{"formula": "Pb2Zr8C7", "sg": "R-3m", "xc": "GGA-PBEsol", "magnetic moment [μB per formula unit]": 0.00}
{"formula": "Au4Tm3", "sg": "R-3", "xc": "GGA-PBE", "remark": "4f moments left out", "magnetic moment [μB per formula unit]": 0.00}
{"formula": "ZrAl2S5", "sg": "C2/m", "xc": "r2SCAN+rVV10", "magnetic moment [μB per formula unit]": 0.00}
{"formula": "alpha-Hg2MoO4", "sg": "C2/c", "xc": "r²SCAN", "magnetic moment [μB per formula unit]": 0.00}
{"formula": "anhydrite III (calcium sulfate)", "sg": "P6_222", "xc": "r²SCAN", "magnetic moment [μB per formula unit]": 0.00}
{"formula": "Rb2NaAlSb2", "sg": "Ibam", "xc": "r2SCAN+rVV10", "magnetic moment [μB per formula unit]": 0.00}
{"formula": "Zr4N5", "sg": "C2/m", "xc": "r2SCAN+rVV10", "magnetic moment [μB per formula unit]": 0.00}
{"formula": "Fe4InNaO8", "sg": "F-43m", "xc": "rSCAN", "remark": "not the ground state; doubtful", "magnetic moment [μB per formula unit]": 20.00}
{"formula": "GaCo4Mn2Ge", "sg": "R-3m", "xc": "r²SCAN", "magnetic moment [μB per formula unit]": 9.29}
{"formula": "V-phase AlSc2Si2", "xc": "r²SCAN", "magnetic moment [μB per formula unit]": 0.00}
{"formula": "cesium hexabromouranate(IV) (Cs2UBr6)", "sg": "Fm-3m", "xc": "TM", "magnetic moment [μB per formula unit]": 2.00}
{"formula": "InScRb2O4", "sg": "Pmma", "xc": "r²SCAN", "magnetic moment [μB per formula unit]": 0.00}
{"formula": "GaLi5Ge2O8", "sg": "Cc", "xc": "HSE06", "magnetic moment [μB per formula unit]": 0.00}
{"formula": "Ni2La2Si", "sg": "Cmcm", "xc": "GGA-PBEsol", "magnetic moment [μB per formula unit]": 0.00}
{"formula": "CrSO4·H2O", "sg": "C2/c", "xc": "GGA-PBE", "magnetic moment [μB per formula unit]": 0.00}
{"formula": "Ba2CdBi2", "sg": "Ibam", "xc": "r2SCAN+rVV10", "magnetic moment [μB per formula unit]": 0.00}
{"formula": "PtFe2Mn", "sg": "I-4m2", "xc": "LDA", "remark": "not the ground state; doubtful", "magnetic moment [μB per formula unit]": 1.40}
{"formula": "SnAlMo3Nb3", "sg": "R3", "xc": "r²SCAN", "magnetic moment [μB per formula unit]": 0.00}
{"formula": "FeAl3Ba2O8", "sg": "P3", "xc": "OFR2", "magnetic moment [μB per formula unit]": 5.00}
{"formula": "K(O2)4", "sg": "P1", "xc": "r2SCAN+rVV10", "magnetic moment [μB per formula unit]": 3.00}
{"formula": "Mn2LiKAs2", "sg": "P4/nmm", "xc": "r²SCAN", "magnetic moment [μB per formula unit]": 0.00}
{"formula": "Cu2ZnMnAs2O8", "sg": "P2_1/m", "xc": "r2SCAN+U", "magnetic moment [μB per formula unit]": 0.00}
{"formula": "ZrMgSe2", "sg": "P6_3/mmc", "xc": "HSE06", "magnetic moment [μB per formula unit]": 0.00}
{"formula": "BiBa2SbAs", "sg": "Imm2", "xc": "r²SCAN", "magnetic moment [μB per formula unit]": 0.00}